First-principles data

Task: estimate the the RPA on formation and cohesion (on r²SCAN's orbitals) result for MnTi3N4 (#221) (remark: from α-Mn and hcp Ti).
Answer: formation energy from exact exchange plus RPA correlation (EXX+RPA) -1.42 eV per atom

Task: estimate the the RPA on formation and cohesion (on r²SCAN's orbitals) result for Sr3Sn (#176) (remark: from white Sn).
Answer: formation energy from exact exchange plus RPA correlation (EXX+RPA) -0.46 eV per atom

Q: What does the RPA on formation and cohesion (on r²SCAN's orbitals) give for Sr2CoRuO6 (#12) (remark: from ferromagnetic hcp Co)?
A: The formation energy from exact exchange plus RPA correlation (EXX+RPA) is -1.99 eV per atom.

Task: estimate the the RPA on formation and cohesion (on r²SCAN's orbitals) result for MoCoB (#62) (remark: from ferromagnetic hcp Co).
Answer: formation energy from exact exchange plus RPA correlation (EXX+RPA) -0.40 eV per atom

Task: estimate the the RPA on formation and cohesion (on r²SCAN's orbitals) result for dolomite-type MgSn(BO3)2 (remark: from white Sn).
Answer: formation energy from exact exchange plus RPA correlation (EXX+RPA) -2.58 eV per atom